First-principles data

C16H22N4NiO10S2 (P-1) | r²SCAN+rVV10 | average partial charge on nitrogen by Bader partitioning -1.33 e | average partial charge on hydrogen by Bader partitioning 0.33 e | average partial charge on nickel by Bader partitioning 1.34 e | average partial charge on carbon by Bader partitioning 0.20 e | average partial charge on oxygen by Bader partitioning -1.34 e | average partial charge on sulfur by Bader partitioning 3.39 e